Simulation summary

compound; space group; functional; magnetisation with spins free to turn [T]; net moment per magnetic atom with spins free to turn [μB]
K3OsNb2O9; Cmcm; r2SCAN meta-GGA; 0.00; 0.00